Compound & Space group & Functional & Result \\
\hline
SnS$_{3}$ & P2$_{1}$/m, #11 & r2SCAN+rVV10 & crystal elongation from the Wulff construction 1.95; equilibrium morphology flatness 1.225; largest {hkl} Wulff area fraction 28 %; area-weighted mean surface energy from the Wulff construction 0.26 J/m²; formation energy at a particle size of 5 nm -0.152 eV/atom; particle sphericity from the Wulff construction 0.85 \\
GaZnZr$_{4}$ & I422, #97 & r²SCAN & crystal elongation from the Wulff construction 1; equilibrium morphology flatness 1.08; area-weighted mean surface energy from the Wulff construction 1.78 J/m²; formation energy at a particle size of 5 nm -0.079 eV/atom; particle sphericity from the Wulff construction 0.97 \\
SnTlLi$_{6}$ & R$\bar{3}$m, #166 & r2SCAN+rVV10 & crystal elongation from the Wulff construction 1; equilibrium morphology flatness 1.04; area-weighted mean surface energy from the Wulff construction 0.728 J/m²; formation energy at a particle size of 5 nm -0.237 eV/atom; particle sphericity from the Wulff construction 0.97 \\
RuCr$_{8}$ & I4/mmm, #139 & r²SCAN & crystal elongation from the Wulff construction 1.03; equilibrium morphology flatness 1; area-weighted mean surface energy from the Wulff construction 2.54 J/m²; formation energy at a particle size of 5 nm 0.309 eV/atom \\
Bi$_{8}$Se$_{3}$ & R$\bar{3}$m, #166 & r2SCAN+D4 & crystal elongation from the Wulff construction 1; equilibrium morphology flatness 1.98; largest {hkl} Wulff area fraction 48 %; area-weighted mean surface energy from the Wulff construction 0.35 J/m²; formation energy at a particle size of 5 nm -0.087 eV/atom; particle sphericity from the Wulff construction 0.81 \\
Sc3IrO7 & C2221 & r²SCAN & crystal elongation from the Wulff construction 1.12; equilibrium morphology flatness 1.11; largest {hkl} Wulff area fraction 55 %; area-weighted mean surface energy from the Wulff construction 1.085 J/m²; formation energy at a particle size of 5 nm -2.721 eV/atom; particle sphericity from the Wulff construction 0.86 \\
Ta5W2 & R-3m & r²SCAN & crystal elongation from the Wulff construction 1; equilibrium morphology flatness 1; area-weighted mean surface energy from the Wulff construction 2.935 J/m²; formation energy at a particle size of 5 nm 0.335 eV/atom; particle sphericity from the Wulff construction 0.95 \\
Ni$_{3}$ScB$_{2}$ & Imma, #74 & r²SCAN & crystal elongation from the Wulff construction 1.04; equilibrium morphology flatness 1.04; largest {hkl} Wulff area fraction 18 %; area-weighted mean surface energy from the Wulff construction 2.276 J/m²; formation energy at a particle size of 5 nm -0.380 eV/atom; particle sphericity from the Wulff construction 0.97 \\